DFT results

Calculations on Sr2MnCO3F5 (space group P2_1/c, no. 14) with r2SCAN+U yield a depth of the other spin channel's band edge below the valence band maximum of 0.83 eV and a spin splitting between the conduction band edges of 2.13 eV.
Calculations on PuCaLiF8 (space group C2, no. 5) with r2SCAN+U yield a depth of the other spin channel's band edge below the valence band maximum of 0.34 eV and a spin splitting between the conduction band edges of 0.98 eV.
With r2SCAN+U, we obtain for FeCa5Si6O18 (space group P-1, no. 2) a depth of the other spin channel's band edge below the valence band maximum of 1.24 eV and a spin splitting between the conduction band edges of 0.01 eV.
Calculations on RhSrTeO6 (space group P-31c, no. 163) with r²SCAN yield a depth of the other spin channel's band edge below the valence band maximum of 0.23 eV and a spin splitting between the conduction band edges of 2.08 eV.